With optB86b-vdW, we obtain for AuAg4Zn4 in #139 a cell volume V of 286.5 Å³ and a number of atoms in the cell of 18.
Calculations on YSc2AlGa2N6 in Pmm2 with DFT-PBE yield a conventional cell volume of 134.1 Å³, a number of atoms in the cell of 12 and a volume per atom of 11.17 Å³.
With DFT-PBEsol, we obtain for Mo2IrCu in #25 a volume of the unit cell (Z = 1) of 56.10 Å³.
With MACE-MPA-0 (machine-learned potential), we obtain for LiAgCSe3 in #9 a volume of the conventional unit cell of 543.1 Å³ and a number of formula units Z of 4.
With DFT-r2SCAN, we obtain for Mo5Ge3C in P63/mcm a cell volume V of 252.4 Å³ and a number of atoms in the cell of 18.
Calculations on Zr2S3Se in #156 with PBE+D3(BJ) yield a volume of the unit cell of 136.8 Å³, a number of atoms in the cell of 6 and a volume per atom of 22.81 Å³.
With DFT-PBE, we obtain for LaBiTe3 in #160 a unit cell volume (hexagonal axes, 15 atoms) of 580.3 Å³ and a volume per atom of 38.69 Å³.
Calculations on UO2Cl in #63 with DFT-r2SCAN yield a unit cell volume of 319.7 Å³, a number of atoms in the cell of 16 and a volume per atom of 19.98 Å³.
Calculations on FrFeF4 in Pmma with r2SCAN+U yield a unit-cell volume (12 atoms) of 206.9 Å³.
Calculations on VGe2 in #62 with DFT-HSE06 yield a cell volume V of 180.1 Å³, a number of atoms in the cell of 12 and a volume per atom of 15.01 Å³.
With rev-vdW-DF2, we obtain for CoNiCl6 in #162 a conventional cell volume (Z = 1) of 169.1 Å³ and a volume per atom of 21.13 Å³.
With PBE+U, we obtain for Pb3CoIrO6 in #167 a cell volume V (hexagonal axes, Z = 6) of 985.4 Å³.
Calculations on hcp Ru in #194 with DFT (LDA) yield a volume of the conventional unit cell (2 atoms) of 26.18 Å³.
With MACE-MPA-0 (machine-learned potential), we obtain for Pd7Ni in Fm-3m a cell volume of 478.4 Å³ and a number of atoms in the cell of 32.
With r2SCAN+rVV10, we obtain for CuAu2In4 in #166 a unit cell volume (hexagonal axes, Z = 3) of 450.7 Å³.
With DFT-r2SCAN, we obtain for Th2SnO2 in #139 a cell volume V (Z = 2) of 207.9 Å³.
Calculations on KPt4B4 in #87 with DFT-r2SCAN yield a unit cell volume (18 atoms) of 248.6 Å³.
Calculations on NiPS in #29 with r2SCAN+rVV10 yield a unit cell volume (Z = 4) of 167.5 Å³.
With vdW-DF2, we obtain for rock-salt YN a cell volume V of 123.8 Å³ and a number of formula units Z of 4.
With r2SCAN+U, we obtain for CaYNbVO6 in #7 a volume of the unit cell (20 atoms) of 238.6 Å³.
Calculations on TeSe in #123 with PET-OMAD-S (machine-learned potential) yield a unit-cell volume (Z = 1) of 52.48 Å³.
With r2SCAN+D3(BJ), we obtain for TeBr4 in #141 a cell volume V of 2745 Å³ and a number of atoms in the cell of 80.
Calculations on RuGa2 in Fddd with DFT-HSE06 yield a unit cell volume (Z = 8) of 335.4 Å³ and a volume per atom of 13.97 Å³.
With EAM (force field), we obtain for Cu3Al in #194 a cell volume (8 atoms) of 105.8 Å³ and a volume per atom of 13.22 Å³.